Computed values

According to DFT-r2SCAN, HfCo2B2 [I4/mmm] has a mean Bader basin volume (Hf) of 11.4 Å³, a mean Bader basin volume (Co) of 10.4 Å³ and a mean Bader basin volume (B) of 8.9 Å³.